r²SCAN+D4 predicts that (Cl3)(AsF6) (P2/c) has a conventional cell volume (20 atoms) of 337.6 Å³.
DFT (PBEsol) gives TiCoBi (F-43m) a conventional cell volume (12 atoms) of 210.5 Å³.
DFT (r2SCAN) gives B20-type MnGe a conventional cell volume (Z = 4) of 114.5 Å³ and a volume per atom of 14.31 Å³.
MS2 gives tetragonal CsO₂ a conventional cell volume (6 atoms) of 143.1 Å³.
PET-OMat-S (machine-learned potential) predicts that MnCu4In3 (P3m1) has a conventional cell volume (Z = 1) of 138.5 Å³.
PBEsol+D3(BJ) predicts that 2H beta-GaSe has a conventional cell volume of 185.8 Å³ and a number of atoms in the cell of 8.
MACE-MPA-0 (machine-learned potential) gives beta-Co a conventional cell volume of 43.60 Å³ and a number of atoms in the cell of 4.
DFT (r2SCAN) gives monoclinic Ti₂BN (Cm) a conventional cell volume (Z = 8) of 326.7 Å³ and a volume per atom of 10.21 Å³.